First-principles data

| crystal | symmetry | theory | result |
|---|---|---|---|
| Pb$_2$SbNbO$_6$ | No. 25 | rVV10 | unit cell volume (10 atoms) 167.9 Å³; volume per atom 16.79 Å³ |
| CsMg2Cd2As3 | P-4m2 | PET-MAD-S 1.6+D3(BJ) (machine-learned potential) | unit cell volume 212.3 Å³; number of atoms in the cell 8 |